Calculated properties

crystal	space group	functional	result
Cu3Au-type PdAu3	-	revPBE+D3	unit-cell parameter a 4.021 Å
Nb7Te12	C2/m	r2SCAN+rVV10	C11 115 GPa; C12 28.9 GPa; C13 23.2 GPa; C22 115 GPa; C23 23.2 GPa; C33 66.2 GPa